Crystal & Method & Remark & Result \\
\hline
monolayer SnS/Ir(110) & r2SCAN+rVV10 with HSE06 band edges & the sheet didn't stay whole; this method failed a lab check: a barrier's change between two contacts, against spectra & n-type barrier height 0.551 eV; p-type barrier height 1.587 eV \\
MgAu on GaAs(001) & r2SCAN with HSE06 band edges & this method failed its lab check & n-type barrier height 0.59 eV; p-type barrier height 0.63 eV \\
cubic ScSb(100) contact on cubic CaO(100) & r2SCAN+rVV10 with HSE06 band edges & this method failed a lab check: a barrier's change between two metals on one substrate & n-type barrier height 2.00 eV; p-type barrier height 3.31 eV \\
Tl(0001) deposited on LaScO3(100) (orthorhombic perovskite type) & r2SCAN+rVV10 with HSE06 band edges & - & n-type barrier height 2.36 eV \\
Ru2Si/Si(100) stack, with La segregated at the interface & r2SCAN with HSE06 band edges & this method failed its lab check & n-type barrier height 0.16 eV; p-type barrier height 0.96 eV \\
CsCl-type TbMg(110) contact on tetragonal InGaSb2(100) [zincblende (110)] & r2SCAN+rVV10 with HSE06 band edges & this method failed a lab check: a barrier's change between two metals on one substrate; 4f levels left out & n-type barrier height -0.14 eV; p-type barrier height 0.25 eV \\
TaN/CdS(0001) stack & r2SCAN with HSE06 band edges & this method failed a lab check: a barrier's change between two contacts on one III–V crystal; this method failed a lab check: a barrier's change between two nitrides or other such compounds on Si or Ge & n-type barrier height 0.09 eV; p-type barrier height 2.08 eV \\
P63/mmc V2GaC(0001) on P63/m Si3N4(0001), fit 2 & r2SCAN+rVV10 with HSE06 band edges & this method failed a lab check: a barrier's change between two metals on one substrate & n-type barrier height 3.57 eV; p-type barrier height 2.22 eV \\
Ni3Sn4/diamond(100) stack & r2SCAN with HSE06 band edges & this method failed its lab check & n-type barrier height 4.65 eV; p-type barrier height 0.65 eV \\
tetragonal Zr3Ge(110) contact on orthorhombic MoO3(100) & r2SCAN+rVV10 with HSE06 band edges & this method failed a lab check: a barrier's change between two metals on one substrate & n-type barrier height 0.0760 eV; p-type barrier height 3.13 eV \\
Cmcm FeAl6(111) on Ibam Ba2ZnSb2(010) & r2SCAN+rVV10 with HSE06 band edges & this method failed a lab check: a barrier's change between two metals on one substrate & n-type barrier height 0.09 eV; p-type barrier height 0.52 eV \\
hexagonal NbSi2(0001) contact on cubic ThO2(111) & r2SCAN+rVV10 with HSE06 band edges & this method failed a lab check: a barrier's change between two metals on one substrate & n-type barrier height 1.82 eV; p-type barrier height 4.21 eV \\
a-B0.5Sc0.5O1.29N0.14 gate dielectric on 4H-SiC & r2SCAN with hybrid band edges & a learned potential made the glass; this method failed a lab check: barrier for electrons & conduction band offset (barrier for electrons) 1.465 eV \\
CoSi2/InGaP2(110) stack & r2SCAN with HSE06 band edges & this method failed a lab check: a barrier's change between two contacts on one III–V crystal; this method failed a lab check: a barrier's change between two nitrides or other such compounds on Si or Ge & n-type barrier height 0.994 eV; p-type barrier height 0.739 eV \\
CuZn(110) deposited on ThO2(111) (fluorite type) & r2SCAN+rVV10 with HSE06 band edges & - & n-type barrier height 2.75 eV \\
Pm-3m LaB6(111) on Pnma LaYO3(110) & r2SCAN+rVV10 with HSE06 band edges & this method failed a lab check: a barrier's change between two metals on one substrate & n-type barrier height 2.75 eV; p-type barrier height 3.61 eV \\
HfGe2/Si(110) stack & r2SCAN with HSE06 band edges & - & n-type barrier height 0.441 eV; p-type barrier height 0.678 eV \\
Pd(001) deposited on Sr-terminated SrSnO3(010) (orthorhombic perovskite type) & r2SCAN+rVV10 with HSE06 band edges & - & n-type barrier height 0.90 eV \\
CoZn13/3C-SiC(100) stack & r2SCAN with HSE06 band edges & this method failed its lab check & n-type barrier height 0.47 eV; p-type barrier height 1.75 eV \\
Ni4B3/GaAs(110) stack & r2SCAN with HSE06 band edges & this method failed its lab check & n-type barrier height 0.53 eV; p-type barrier height 0.69 eV \\
amorphous Si0.8Y0.2O1.38N0.35 on GaN & r2SCAN with hybrid band edges & a learned potential made the glass; this method failed a lab check: barrier for electrons & conduction band offset (barrier for electrons) 3.357 eV \\
cubic LaRu2(100) contact on orthorhombic perovskite BaTiO3(100) & r2SCAN+rVV10 with HSE06 band edges & this method failed a lab check: a barrier's change between two metals on one substrate & n-type barrier height 0.17 eV; p-type barrier height 3.35 eV \\
Fm-3m Al(111) on R-3m Cs2O(0001) & r2SCAN+rVV10 with HSE06 band edges & this method failed a lab check: a barrier's change between two metals on one substrate & n-type barrier height 1.65 eV; p-type barrier height 0.616 eV \\
V3Pd/ZnO(10-10) stack & r2SCAN with HSE06 band edges & this method failed its lab check & n-type barrier height -0.04 eV; p-type barrier height 2.54 eV \\
TaC on Ga2AsP(110) & r2SCAN with HSE06 band edges & this method failed a lab check: a barrier's change between two contacts on one III–V crystal; this method failed a lab check: a barrier's change between two nitrides or other such compounds on Si or Ge & n-type barrier height 0.69 eV; p-type barrier height 1.12 eV \\
cubic ZrN(100) contact on hexagonal SrAs(10-10) & r2SCAN+rVV10 with HSE06 band edges & this method failed a lab check: a barrier's change between two metals on one substrate & n-type barrier height -0.126 eV; p-type barrier height 0.697 eV \\
P63/mmc Hf(10-10) on 6H SiC(10-10) & r2SCAN+rVV10 with HSE06 band edges & this method failed a lab check: a barrier's change between two metals on one substrate & n-type barrier height 1.07 eV; p-type barrier height 1.84 eV \\
R-3m PtTe(0001) on P-4m2 AlInAs2(112) [zincblende (110)] & r2SCAN+rVV10 with HSE06 band edges & this method failed a lab check: a barrier's change between two metals on one substrate & n-type barrier height 0.68 eV; p-type barrier height 0.72 eV \\
Au5Sn/3C-SiC(110) stack & r2SCAN with HSE06 band edges & this method failed its lab check & n-type barrier height 0.38 eV; p-type barrier height 1.84 eV \\
3C-Ag(111) contact on cubic BAs(111)A, lattice match 3 & r2SCAN+rVV10 with HSE06 band edges & this method failed a lab check: a barrier's change between two metals on one substrate & n-type barrier height 1.26 eV; p-type barrier height 0.494 eV \\
RuSb/GaAs(100) stack & r2SCAN with HSE06 band edges & this method failed its lab check & n-type barrier height 0.87 eV; p-type barrier height 0.35 eV \\
tetragonal CuAl2(110) contact on monoclinic As2Se3(010) & r2SCAN+rVV10 with HSE06 band edges & this method failed a lab check: a barrier's change between two metals on one substrate & n-type barrier height 1.09 eV; p-type barrier height 0.87 eV \\